Simulation summary

non-crystalline Ge21As28Te29Se22 (at.%) | r²SCAN+rVV10 (remark: a learned potential made the glass; this method failed its lab check; its conductivities tend to be low) | Allen-Feldman thermal conductivity (600 K) 0.139 W/(m K)